Computed values

[r²SCAN] Zr2CoNiSi2 (zirconium cobalt nickel silicide) (C2/m): conventional cell volume = 176.4 Å³, number of formula units Z = 2
[r²SCAN] Hf2NbGeO8 (Cmmm): conventional cell volume = 278.0 Å³, number of atoms in the cell = 24
[r²SCAN] W3Be2B2 (tungsten beryllium boride) (Immm): unit cell volume (Z = 2) = 141.8 Å³
[r²SCAN] Pt12Ga3Ge (P4/mmm): cell volume V (Z = 1) = 239.7 Å³
[r²SCAN] MgRu2O6 (magnesium ruthenium oxide) (P42/mnm): unit-cell volume (Z = 2) = 191.2 Å³, volume per atom = 10.62 Å³
[BLYP] PtCoNiSi6 (platinum cobalt nickel silicide) (I4mm): cell volume (18 atoms) = 271.4 Å³
[r²SCAN+rVV10] BaLaGaSe4 (P21/m): unit cell volume = 402.2 Å³, number of formula units Z = 2
[GGA-PBEsol] Cr3NiP4 (chromium nickel phosphide) (Cm): conventional cell volume = 378.0 Å³, number of atoms in the cell = 32
[r²SCAN+D3(BJ)] As1 Bi3 P2 (Cm): volume of the conventional unit cell = 337.6 Å³, number of atoms in the cell = 12
[r²SCAN] Co4Al2InGe (cobalt aluminum indium germanide) (Pmmm): volume of the unit cell (8 atoms) = 99.39 Å³
[r²SCAN] ZrVC2 (zirconium vanadium carbide) (P4/mmm): unit-cell volume = 44.38 Å³, number of atoms in the cell = 4
[GGA-PBEsol] TaW4Nb (Cmm2): volume of the unit cell = 194.8 Å³, number of formula units Z = 2
[r²SCAN] Na2Zn3F8 (sodium zinc fluoride) (C2/m): volume of the conventional unit cell (26 atoms) = 334.9 Å³, volume per atom = 12.88 Å³
[GGA-PBEsol] Ca2NiRu2 (R-3m): volume of the unit cell (hexagonal axes) = 376.4 Å³, number of formula units Z = 3
[Stillinger-Weber (force field)] zincblende CdS (F-43m): unit cell volume (8 atoms) = 198.7 Å³
[GFN1-xTB (tight binding)] C1 Ge5 (I-4m2): conventional cell volume (Z = 2) = 242.6 Å³
[r²SCAN] KNa2Au3C6 (C2/m): cell volume V = 484.0 Å³, number of formula units Z = 2, volume per atom = 20.17 Å³
[PBEsol+SOC] ThPb intermetallic (I41/amd): cell volume (8 atoms) = 234.5 Å³
[r²SCAN+rVV10] Al10As4S9 (R3): cell volume (hexagonal axes) = 1536 Å³, number of atoms in the cell = 69
[PET-OMAD-S (machine-learned potential)] LuScNb2Si2 (lutetium scandium niobium silicide) (P4mm): unit-cell volume = 112.3 Å³, number of atoms in the cell = 6
[r²SCAN] C1 S1 Sc2 (R-3m): conventional cell volume (hexagonal axes, 12 atoms) = 184.0 Å³, volume per atom = 15.33 Å³
[GGA-PBEsol] In3NPAs (P3m1): unit cell volume (Z = 1) = 136.3 Å³
[DFT-LDA] L10 TiIr: unit cell volume (2 atoms) = 28.54 Å³
[MACE-MPA-0 (machine-learned potential)] PbNbO3 (Pm-3m): cell volume V (5 atoms) = 69.76 Å³
[GGA-PBEsol] Al1 Ga1 Mg1 S2 Se2 (C2): unit cell volume = 325.5 Å³, number of formula units Z = 2, volume per atom = 23.25 Å³
[r²SCAN] Se1 Si3 Y4 (I4/mmm): cell volume V = 395.7 Å³, number of atoms in the cell = 16
[GGA-PBEsol] K2MgH4 (I4/mmm): unit cell volume = 213.6 Å³, number of atoms in the cell = 14
[PET-OMAD-S (machine-learned potential)] Sr4YSc7O16 (strontium yttrium scandium oxide) (Pm): unit cell volume = 350.7 Å³, number of atoms in the cell = 28
[r²SCAN+D3(BJ)] CdI2-type MgI2: cell volume V = 102.9 Å³, number of formula units Z = 1
[PET-MAD-S 1.6+D3(BJ) (machine-learned potential)] Mg3V2O8 (Cmce): volume of the conventional unit cell = 566.3 Å³, number of formula units Z = 4
[r²SCAN-L] Ta3HfW2 intermetallic (P4/mmm): volume of the unit cell (6 atoms) = 108.3 Å³
[SevenNet-l3i5 (machine-learned potential)] Pt2NiAg2Cu7 intermetallic (Pmm2): conventional cell volume (12 atoms) = 162.1 Å³